Calculated properties

vdW-DF-cx predicts that BaSrHfTiO6 (Pmmm) has a unit cell volume (10 atoms) of 132.4 Å³ and a volume per atom of 13.24 Å³. r2SCAN gives AuScO2 (R-3m) a unit-cell volume (hexagonal axes) of 165.6 Å³, a number of formula units Z of 3 and a volume per atom of 13.80 Å³.